formula & symmetry & method & unit cell volume (hexagonal axes) [Å³] & number of atoms in the cell \\
\hline
rhombohedral ordered Ge0.5Si0.5P & No. 160 & r²SCAN & 265.8 & 12 \\